First-principles data

crystal; symmetry; case; method; remark; result
LaO₁₂Y₇; No. 15; substitutional nickel on the yttrium site (NiY), 8f site at (0.22, 0.25, 0.72); r2SCAN with HSE06 band edges; further charges may be stable; "(2+/3+) thermodynamic transition level below the conduction band edge 5.12 eV; (+/2+) thermodynamic transition level above the valence band edge 0.97 eV; (+/2+) thermodynamic transition level below the conduction band edge 4.60 eV; (0/+) thermodynamic transition level above the valence band edge 1.09 eV; donor ionization energy (0/+) 4.47 eV"
LaMnSi2; Cmcm; -; r²SCAN; -; "magnitude of the Mn quadrupole coupling constant 8.43 MHz; position of the highest-frequency peak in the manganese NQR spectrum 2.52 MHz"